{"compound": "F-43m BN(111)B on Pnma PbCl2(001)", "method": "r2SCAN+rVV10", "work per unit area to separate the interface into two free surfaces [J m-2]": 0.76, "shortest film–substrate distance [Å]": 1.82, "interfacial dipole [eV]": 1.02}
{"compound": "Sn3Te", "space_group": "P4/mmm, no. 123", "system": "S at the Te position (S_Te), 1 out of 8", "method": "WC", "near-Fermi-level density of states (DOS, window half-width ≈ 0.4 eV) [states/eV per atom]": 0.431}
{"compound": "Sc3TiNb3N8", "space_group": "R-3m, no. 166", "method": "r2SCAN meta-GGA", "NN Ti–N separation [Å]": 2.07, "NN Nb–N separation [Å]": 2.16, "NN Sc–N separation [Å]": 2.19}
{"compound": "C–H glass (86 at.% C and 14 at.% H, density 2.165 g/cm³)", "method": "r2SCAN+rVV10", "remark": "a learned potential made the glass", "specific heat capacity in the harmonic approximation at 100 K [J/(g K)]": 0.144, "specific heat capacity in the harmonic approximation at 150 K [J/(g K)]": 0.294, "specific heat capacity in the harmonic approximation at 200 K [J/(g K)]": 0.463, "specific heat capacity in the harmonic approximation at 250 K [J/(g K)]": 0.636, "specific heat capacity in the harmonic approximation at 300 K [J/(g K)]": 0.806, "specific heat capacity in the harmonic approximation at 400 K [J/(g K)]": 1.11}
{"compound": "Rb3PaPu3S8", "space_group": "R-3m, no. 166", "method": "r2SCAN+rVV10 shifted to the HSE06 gap", "n(E ⊥ c) at 589 nm": 2.13, "n (E ∥ c, λ = 589 nm)": 2.03}
{"compound": "PtAuTe4", "space_group": "C2/m", "method": "r2SCAN+rVV10", "imaginary part of the dielectric constant due to interband transitions at 3 eV": 8.1, "imaginary part of the dielectric constant due to interband transitions at 5 eV": 5.0}
{"compound": "beta-BaZn2P2", "method": "HSE06+SOC", "Seebeck coefficient Sa of the undoped material at 300 K [μV/K]": -656, "Seebeck coefficient Sa of the undoped material at 600 K [μV/K]": -369, "Seebeck coefficient Sa of the undoped material at 900 K [μV/K]": -245, "intrinsic Seebeck coefficient along the c axis at 300 K [μV/K]": 816, "intrinsic Seebeck coefficient along the c axis at 600 K [μV/K]": 441, "intrinsic Seebeck coefficient along the c axis at 900 K [μV/K]": 302}
{"compound": "Sr2Ti6O11N2", "space_group": "Cm, no. 8", "method": "r2SCAN meta-GGA", "band gap pressure coefficient [meV/GPa]": -14.5, "computed band gap volume deformation potential [eV]": 1.93, "bulk modulus [GPa]": 134}
{"compound": "CoFeP4O12", "space_group": "C2/c, no. 15", "method": "r2SCAN+U", "remark": "without LO-TO splitting", "highest phonon wavenumber at q = 0 (without LO–TO splitting) [1/cm]": 1326}
{"compound": "Sr4PtAsO", "space_group": "I4mm, no. 107", "method": "r2SCAN+rVV10", "number of electrons in occupied 5d states per Pt atom": 9.6, "occupied Pt 5d band center relative to the Fermi level [eV]": -2.74, "number of electrons in occupied 4s states per As atom": 1.8, "occupied As 4s band center relative to the Fermi level [eV]": -10.27, "number of electrons in occupied 4p states per As atom": 4.9, "occupied As 4p band center relative to the Fermi level [eV]": -2.16}
{"compound": "interface between Ru (0001) and CaZrO3 (001) (orthorhombic perovskite type)", "method": "r2SCAN+rVV10", "film–substrate separation [Å]": 1.75}
{"compound": "sodium hydrogen sulfate", "space_group": "P21/c, no. 14", "system": "electrons as charge carriers", "method": "r2SCAN+SOC", "maximum power factor divided by relaxation time at 300 K [×10¹⁰ W/(m K² s)]": 3.1, "maximum power factor divided by relaxation time at 600 K [×10¹⁰ W/(m K² s)]": 8.6, "maximum power factor divided by relaxation time at 900 K [×10¹⁰ W/(m K² s)]": 16}
{"compound": "La4Co3RuO12", "space_group": "P-1, no. 2", "method": "r2SCAN+U", "remark": "Some of its fitted couplings may be false, so none of these values can be relied on", "θCW [K]": 102}
{"compound": "3C-silicon carbide", "system": "vanadium at the Si position", "method": "r2SCAN with HSE06 band edges", "remark": "further charges may be stable", "ZPL energy for hole capture by the 0 charge state [eV]": 1.40, "Franck–Condon shift for hole capture at charge 0 [eV]": 0.29, "average phonon energy for hole capture in charge state 0 [meV]": 92, "lower bound on the HR factor for hole capture at charge 0": 3.1, "classical hole capture barrier from the configuration coordinate diagram (initial charge 0) [eV]": 1.08, "vertical emission energy for radiative hole capture by the 0 state [eV]": 1.11}
{"compound": "Rh5Ni", "space_group": "Cmmm, no. 65", "method": "GGA-PBEsol", "bulk elastic modulus [GPa]": 282}
{"compound": "molybdenum phosphide", "space_group": "I41md, no. 109", "method": "r2SCAN meta-GGA", "F_vib(50 K) [meV per atom]": 51, "F_vib(100 K) [meV per atom]": 50, "F_vib(200 K) [meV per atom]": 40, "F_vib(298 K) [meV per atom]": 22, "F_vib(600 K) [meV per atom]": -74, "F_vib(1000 K) [meV per atom]": -258}
{"compound": "C18H12N2O4", "space_group": "P-1, no. 2", "method": "r2SCAN+rVV10", "valence-band hole effective mass at an angle of 22° to a [m_e]": 2.1, "effective mass of holes at 17° to the b-axis [m_e]": 4.5}
{"compound": "C15H9F5N2O2SSe", "space_group": "P-1, no. 2", "method": "r2SCAN+rVV10", "number of electrons in occupied 2p states per N atom": 2.7, "centre of gravity of the occupied N 2p states with respect to the top of the valence band [eV]": -5.34, "number of electrons in occupied 4p states per Se atom": 3.7, "centre of gravity of the occupied Se 4p states with respect to the top of the valence band [eV]": -2.92, "number of electrons in occupied 3p states per S atom": 1.3, "centre of gravity of the occupied S 3p states with respect to the top of the valence band [eV]": -10.60}
{"compound": "ordered Hg0.5Cd0.5Te", "space_group": "P3m1, no. 156", "system": "electrons as charge carriers", "method": "r2SCAN+SOC", "remark": "The undoped crystal's own electrons and holes change the coefficient by 10 μV/K or more up to 10¹⁸ per cm³ at 600 K and up to 10¹⁹ at 900 K, and the second set's often at heavier doping and lower temperature too. Those values hang on the gap, and on giving electrons and holes the same relaxation time. r2SCAN usually makes a gap too narrow. HSE06 gives these bands a gap of 0.34 eV", "maximum power factor divided by relaxation time at 300 K [×10¹⁰ W/(m K² s)]": 0.49, "maximum power factor divided by relaxation time at 600 K [×10¹⁰ W/(m K² s)]": 1.8, "maximum power factor divided by relaxation time at 900 K [×10¹⁰ W/(m K² s)]": 3.8}
{"compound": "TlCu(CO3)(OH)", "space_group": "P63/m, no. 176", "method": "r2SCAN+U+rVV10", "number of electrons in occupied 6s states per Tl atom": 1.8, "centre of gravity of the occupied Tl 6s states with respect to the top of the valence band [eV]": -3.16, "number of electrons in occupied 6p states per Tl atom": 0.7, "centre of gravity of the occupied Tl 6p states with respect to the top of the valence band [eV]": -3.45, "number of electrons in occupied 3d states per Cu atom": 9.2, "centre of gravity of the occupied Cu 3d states with respect to the top of the valence band [eV]": -3.40}
{"compound": "C6H4Cu2N4S2", "space_group": "P21/c, no. 14", "method": "r2SCAN+rVV10", "mean atomic volume [Å3/atom]": 12.8}
{"compound": "amorphous Si49Al32P19 oxide", "method": "r2SCAN+rVV10", "remark": "a learned potential made the glass", "material density [g/cm³]": 2.37}
{"compound": "CuCrRuO6", "space_group": "Cc, no. 9", "method": "r2SCAN+U", "formation enthalpy [eV/atom]": -1.22}
{"compound": "Cs2KH6N3", "space_group": "Cm, no. 8", "method": "HSE06 hybrid DFT", "ω_max(Γ) of the simulation cell [1/cm]": 3494}
{"compound": "NiAlGe", "space_group": "F-43m, no. 216", "system": "+2.4% uniaxial deformation along [110], cell otherwise fixed", "method": "HSE06 hybrid DFT", "remark": "without LO-TO splitting", "highest phonon wavenumber at q = 0 (without LO–TO splitting) [1/cm]": 282}
{"compound": "TiSe2 (0001)/Ag2ZnSnS4 (110) junction", "method": "r2SCAN+rVV10", "remark": "this method failed a lab check: work of separation", "work per unit area to separate the interface into two free surfaces [J m-2]": 0.236}
{"compound": "Zr5Mo", "space_group": "P4/mmm, no. 123", "method": "r2SCAN meta-GGA", "CIE 1976 lightness": 76, "a* (CIELAB colour)": 5, "CIELAB b*": 0.00, "C* (CIELAB color)": 5}
{"compound": "ordered Zn0.5Cd0.5AlCl4", "space_group": "P1, no. 1", "method": "r2SCAN+D3(BJ)", "ω_max(Γ) of the simulation cell [1/cm]": 545.0, "enthalpy of mixing ΔH_mix from the P-1 end members CdAlCl4 and ZnAlCl4 [meV per atom]": -1.462}
{"compound": "TbBi2O4Cl", "space_group": "P4/mmm", "method": "r2SCAN meta-GGA", "rms thermal displacement of Tb atoms parallel to c at 298 K [Å]": 0.087, "rms displacement of Tb perpendicular to c at 298 K [Å]": 0.069, "rms thermal displacement of Bi atoms parallel to c at 298 K [Å]": 0.077, "rms displacement of Bi perpendicular to c at 298 K [Å]": 0.074, "rms thermal displacement of O atoms parallel to c at 298 K [Å]": 0.094, "rms displacement of O perpendicular to c at 298 K [Å]": 0.078}
{"compound": "FeP2 (001)/Sr3V2O8 (0001) junction, fit 2", "method": "r2SCAN+rVV10", "work per unit area to separate the interface into two free surfaces [J m-2]": 1.03, "shortest film–substrate distance [Å]": 1.92, "interfacial dipole [eV]": 2.75}
{"compound": "borazine (BNH2)", "system": "pressurized to 2 GPa", "method": "non-SCC DFTB+LJ (tight binding)", "CBM effective mass [m_e]": 6.92}
{"compound": "Lu2O2(O2)", "space_group": "C2/m, no. 12", "system": "H in an interstitial position (H_i), equilibrated with the crystal's decomposition phases", "method": "r2SCAN with HSE06 band edges", "formation energy at the VBM for charge state +1 [eV]": -0.06, "formation energy at the VBM for charge state 0 [eV]": 2.35, "formation energy at the VBM for charge state -1 [eV]": 4.51}